First-principles data

GdKSe2 (R-3m, #166) by MACE-MPA-0 (machine-learned potential) => volume of the unit cell (hexagonal axes) 364.8 Å³, number of atoms in the cell 12, volume per atom 30.40 Å³
Os2ReSc2W2Zr (R-3m, #166) by DFT (r2SCAN) => volume of the unit cell (hexagonal axes, 72 atoms) 1276 Å³
HfIrSi (P-62m, #189) by PET-OMat-S (machine-learned potential) => volume of the unit cell (Z = 3) 142.6 Å³
GaZn3Zr2 (Fmmm, #69) by MACE-MPA-0 (machine-learned potential) => volume of the unit cell 834.4 Å³, number of atoms in the cell 48, volume per atom 17.38 Å³
CaIrLaZn (C2, #5) by DFT (r2SCAN) => volume of the unit cell (Z = 2) 196.7 Å³
Mg2P2Sr (P-3m1, #164) by hybrid DFT (HSE06) => volume of the unit cell 115.6 Å³, number of formula units Z 1
C13H11ClCuN3 (Cmc21) by r2SCAN+rVV10 => volume of the unit cell 1134 Å³, number of atoms in the cell 116
HfIn3Rh4 (I4/mmm, #139) by DFT (r2SCAN) => volume of the unit cell 264.8 Å³, number of atoms in the cell 16
WMoSi4 (P4/mmm) by HISS => volume of the unit cell 78.75 Å³, number of atoms in the cell 6
CaCdSi (Cmcm, #63) by SG4 => volume of the unit cell (Z = 4) 268.1 Å³
cubic perovskite AgF3Mg by r2SCAN+rVV10 => volume of the unit cell 58.95 Å³, number of formula units Z 1
In2SSe2 (Cc, #9) by DFT-PBEsol => volume of the unit cell (20 atoms) 557.9 Å³
BrF2K (R-3m, #166) by DFT-PBEsol => volume of the unit cell (hexagonal axes, Z = 3) 285.1 Å³, volume per atom 23.76 Å³
CuNi4Rh3 (P4/mmm, #123) by DFT (r2SCAN) => volume of the unit cell (8 atoms) 96.72 Å³
Tl2WSe4 (Pnma) by r2SCAN+rVV10 => volume of the unit cell 852.0 Å³, number of formula units Z 4, volume per atom 30.43 Å³
WMnFeZn (F-43m) by AM05 => volume of the unit cell 193.8 Å³, number of formula units Z 4
IrSiTa (F-43m, #216) by DFT-PBEsol => volume of the unit cell 205.0 Å³, number of formula units Z 4, volume per atom 17.09 Å³
BDy5O13Si2 (P21/m, #11) by DFT (r2SCAN) => volume of the unit cell 492.7 Å³, number of formula units Z 2
Cl3CsCu2 (Cmcm, #63) by r2SCAN+rVV10 => volume of the unit cell 590.4 Å³, number of formula units Z 4
Cu2IrMg6 (P-3m1, #164) by hybrid DFT (HSE06) => volume of the unit cell (Z = 1) 156.5 Å³
A15 V3Sn (Pm-3n) by DFT (r2SCAN) => volume of the unit cell 120.2 Å³, number of atoms in the cell 8
Mn3Te4 (P-43m) by DFT (r2SCAN) => volume of the unit cell 227.6 Å³, number of atoms in the cell 7
Cl8Li3Mn2 (P2/c, #13) by r2SCAN+U+rVV10 => volume of the unit cell (Z = 2) 527.8 Å³
YCuAl3 (I4mm) by DFT (r2SCAN) => volume of the unit cell 180.7 Å³, number of formula units Z 2
HgMgPtSi (P63mc, #186) by PET-OMAD-S (machine-learned potential) => volume of the unit cell 139.9 Å³, number of atoms in the cell 8, volume per atom 17.49 Å³
ordered Hf0.5Ti0.5Si0.5Ge0.5 (P21/m, #11) by DFT-PBEsol => volume of the unit cell (8 atoms) 130.0 Å³
tetragonal CdCu2GeSe4 by DFT-PBEsol => volume of the unit cell (16 atoms) 363.3 Å³, volume per atom 22.71 Å³
CdF3Li (Pm-3m, #221) by BLYP => volume of the unit cell 88.17 Å³, number of atoms in the cell 5, volume per atom 17.63 Å³
Al3Au4Ti4Tl (P-43m, #215) by PET-OMat-S+D3(BJ) (machine-learned potential) => volume of the unit cell 227.2 Å³, number of formula units Z 1
BBr2TlZr2 (P-3m1, #164) by DFT (r2SCAN) => volume of the unit cell 139.7 Å³, number of atoms in the cell 6
Ba2CdF6 (Immm, #71) by MS0 => volume of the unit cell (Z = 2) 314.8 Å³
PtS2 (P-3m1, #164) by DFT (LDA) => volume of the unit cell 50.15 Å³, number of atoms in the cell 3